First-principles data

[r2SCAN meta-GGA] tetragonal NaRbO (P4/nmm, no. 129): total spin moment = 0.00 μB per formula unit
[r2SCAN+rVV10] Li3Sc4O5 (P-3m1): total spin moment = 0.00 μB per formula unit
[r2SCAN+rVV10] monoclinic HfNa₂Se₃ (C2/m, no. 12): total spin moment = 0.00 μB per formula unit
[DFT (PBE)] CaHfFe4 (F-43m) (remark: another spin order may be lower): total spin moment = 5.52 μB per formula unit
[r2SCAN meta-GGA] gamma-Nb₄N₃: total spin moment = 0.00 μB per formula unit
[r2SCAN meta-GGA] trigonal BeMgSiC₂ (P3m1, no. 156): total spin moment = 0.00 μB per formula unit
[TM] trigonal V₂NbSe₄Te₂ (P3m1, no. 156) (remark: another spin order may be lower): total spin moment = 2.59 μB per formula unit
[rev-vdW-DF2] GeH3Cl (Cmc21): total spin moment = 0.00 μB per formula unit
[r2SCAN meta-GGA] Hf9Si8N16 (P63/mcm): total spin moment = 0.00 μB per formula unit
[r2SCAN meta-GGA] tetragonal Ba₂KSiO₄F (I4/mcm, no. 140): total spin moment = 0.00 μB per formula unit
[HSE06 hybrid DFT] K6Mg3As4S16 (I-43d): total spin moment = 0.00 μB per formula unit
[r2SCAN meta-GGA] monoclinic Al₃CoW₄ (Cm, no. 8) (remark: another spin order may be lower): total spin moment = 2.02 μB per formula unit
[r2SCAN meta-GGA] Ta5Mo4Fe (P4/mmm): total spin moment = 0.00 μB per formula unit
[r2SCAN meta-GGA] trigonal GaNbSi (P3₂12, no. 153): total spin moment = 0.00 μB per formula unit
[r2SCAN meta-GGA] monoclinic Ni₃Sc₇P₃S₅ (Pm, no. 6): total spin moment = 0.00 μB per formula unit
[revPBE+D3] V6O13 (C2/m): total spin moment = 4.00 μB per formula unit
[DFT (PBEsol)] hexagonal Zr₁₂Cu₅N₁₈ (P-62m, no. 189): total spin moment = 0.00 μB per formula unit
[HSE06 hybrid DFT] orthorhombic Nb₅Sr₅O₁₇ (Pnnm, no. 58): total spin moment = 0.00 μB per formula unit
[r2SCAN meta-GGA] orthorhombic MoBaS₃ (Pnma, no. 62): total spin moment = 0.00 μB per formula unit
[r2SCAN+rVV10] orthorhombic silicon phosphide (Cmc2₁, no. 36): total spin moment = 0.00 μB per formula unit
[r2SCAN+U] o-lithium manganese(III) oxide: total spin moment = 0.00 μB per formula unit
[r2SCAN+rVV10] EuCu8Cd3Ge4Te4Se12 (Pm) (remark: the magnetic order is undecided): total spin moment = 6.95 μB per formula unit
[r2SCAN meta-GGA] orthorhombic Al₂PtNd (Cmcm, no. 63) (remark: 4f moments left out): total spin moment = 0.00 μB per formula unit
[LAK] rhombohedral NiFeF₆ (R-3, no. 148) (remark: other calculations of this phase find no net moment): total spin moment = 2.0 μB per formula unit
[DFT-LDA] monoclinic CuAu₆Fe₂ (C2/m, no. 12) (remark: another spin order may be lower): total spin moment = 6.35 μB per formula unit
[r2SCANh] double perovskite InBa₂SbO₆: total spin moment = 0.00 μB per formula unit
[DFT (PBEsol)] monoclinic Mo₂Th₂C₃ (C2/m, no. 12): total spin moment = 0.00 μB per formula unit
[r2SCAN meta-GGA] trigonal Fe₄Rb₂O₇ (P-31m, no. 162): total spin moment = 0.00 μB per formula unit
[r2SCAN+U] orthorhombic ScCeSrO₄ (Cmc2₁, no. 36): total spin moment = 1.00 μB per formula unit
[r2SCAN meta-GGA] Rb2GaAlSn4 (Cc): total spin moment = 0.00 μB per formula unit
[HSE06 hybrid DFT] tetragonal Bi₂CuO₄ (copper bismuthate) (P4/ncc, no. 130): total spin moment = 0.00 μB per formula unit
[RPBE] HfTiVN3 (C2/m) (remark: another spin order may be lower): total spin moment = 1.06 μB per formula unit